C9H15N3O (space group P-1)
functional: r2SCAN+rVV10
shear modulus: 6.2 GPa
Young's modulus: 16.0 GPa
Poisson ratio: 0.29
density: 1.35 g/cm³
hydrostatic bulk modulus: 11.6 GPa
universal anisotropy index: 2.2

MgBe3B2N2 (space group R3m, #160)
functional: r2SCAN meta-GGA
shear modulus: 144 GPa
Young's modulus: 342 GPa